Calculated properties

YNi4In in F-43m; PBEsol+DMFT; coefficient of the T-linear term in the electronic heat capacity: 13.488 mJ/(mol K²)
Nb<sub>2</sub>CrMn in Fm-3m, cubic; PBEsol+DMFT; coefficient of the T-linear term in the electronic heat capacity: 9.152 mJ/(mol K²)
MgCo<sub>6</sub>P<sub>4</sub> in P-6m2, hexagonal; PBEsol+DMFT; coefficient of the T-linear term in the electronic heat capacity: 23.32 mJ/(mol K²)
PdPtSi in P4/nmm, tetragonal; PBEsol+DMFT; coefficient of the T-linear term in the electronic heat capacity: 1.128 mJ/(mol K²)
FeSi in P6/mmm, hexagonal, in the FeGe lattice; PBEsol+DMFT; coefficient of the T-linear term in the electronic heat capacity: 45.78 mJ/(mol K²); vs experiment: FeSi (cubic, P213): Sommerfeld coefficient = 5.1 mJ/(mol K²) (linear term below 0.1 K, from defect-induced carriers)
Rh<sub>2</sub>Ni<sub>3</sub> in R-3m, rhombohedral; PBEsol+DMFT; coefficient of the T-linear term in the electronic heat capacity: 33.820 mJ/(mol K²)
L10 TiAl; PBEsol+DMFT; coefficient of the T-linear term in the electronic heat capacity: 5.800 mJ/(mol K²)
Ta<sub>3</sub>NbW<sub>2</sub>C<sub>3</sub> in P3m1, trigonal, ordered, space group P3m1, 25% unlike pairs; PBEsol+DMFT; coefficient of the T-linear term in the electronic heat capacity: 8.298 mJ/(mol K²)
LaNbVSi<sub>2</sub>C in P4/mmm, tetragonal, m/n superlattice, m = 1, n = 1; PBEsol+DMFT; coefficient of the T-linear term in the electronic heat capacity: 11.736 mJ/(mol K²)
IrNi<sub>2</sub>Ge<sub>2</sub>Si in P4mm, tetragonal; PBEsol+DMFT; coefficient of the T-linear term in the electronic heat capacity: 7.314 mJ/(mol K²)
Ti<sub>4</sub>AlC<sub>2</sub>O in P-6m2, hexagonal; PBEsol+DMFT; coefficient of the T-linear term in the electronic heat capacity: 8.888 mJ/(mol K²)
TiTa<sub>2</sub>Ge<sub>2</sub> in P4/mbm, tetragonal, under +6.75% shear between [001] and [100]; PBEsol+DMFT; coefficient of the T-linear term in the electronic heat capacity: 3.915 mJ/(mol K²)
TiAlCu3 in R-3m, R-3m order with 37% unlike pairs; PBEsol+DMFT; coefficient of the T-linear term in the electronic heat capacity: 7.620 mJ/(mol K²)
TiAgIn in C2/m, monoclinic, (001)-oriented surface, d<sub>slab</sub> = 9.6 Å; PBEsol+DMFT (remark: doubtful: a label or description may not fit the structure that was computed); coefficient of the T-linear term in the electronic heat capacity: 20.688 mJ/(mol K²)
TaNi<sub>2</sub>Al in P4/mmm, tetragonal; PBEsol+DMFT; coefficient of the T-linear term in the electronic heat capacity: 6.864 mJ/(mol K²); vs experiment: TaNi2Al (Heusler, Fm-3m): Sommerfeld coefficient = 10.008 mJ/(mol K²)
BaRu<sub>2</sub>O<sub>6</sub> in P-31m, trigonal, in the CaRu<sub>2</sub>O<sub>6</sub> lattice; PBEsol+DMFT; coefficient of the T-linear term in the electronic heat capacity: 14.229 mJ/(mol K²)